According to r2SCAN meta-GGA, Ba4Nb3O12 (P63mc) has a calculated E_CBM − E_VBM in the gapped spin channel of 3.61 eV.
According to r2SCAN meta-GGA, BaBiO6Sr2 (P21/c) has a calculated E_CBM − E_VBM in the gapped spin channel of 2.97 eV.
According to r²SCAN+U, AsCrO6Rh (P-31c) has a calculated E_CBM − E_VBM in the gapped spin channel of 1.58 eV.
At the r2SCAN meta-GGA level, F6NaPt (R-3) shows a calculated E_CBM − E_VBM in the gapped spin channel of 3.58 eV.